RuNO2F6 (space group Cmmm) was studied in PBEsol+SOC (remark: other calculations of this phase find no net moment), where its magnetic moment equals 2.99 μB/formula unit.

Within DFT-r2SCAN, MgSi8C8 (space group R-3m) is found to have a total spin moment per formula unit of 0.00 μB.

Within DFT-r2SCAN, the Zr-Al compound Zr5Al3 (space group I4/mcm) (remark: the magnetic order is undecided) is found to have a total spin moment of 2.53 μB per formula unit.

IrV2O5 (space group Pmn21) was studied in r²SCAN+U (remark: the magnetic order is undecided), where its total spin moment per formula unit equals 2.09 μB.

Within optB88-vdW, the Rh-Ni-Sn compound RhNi2Sn (space group P4/mmm) (remark: another spin order may be lower) is found to have a total magnetization per formula unit of 0.51 Bohr magnetons.

Si6C8N3F15 (space group P3) was studied in r²SCAN+rVV10, where its net magnetic moment equals 0.00 μB per formula unit.

Within DFT-r2SCAN, La32SiN31 (space group Pm-3m) is found to have a total magnetization per formula unit of 0.00 Bohr magnetons.

Within r²SCAN+rVV10, SnBe2Cs4GeTe8 (space group F222) is found to have a magnetic moment per formula unit of 0.00 μB.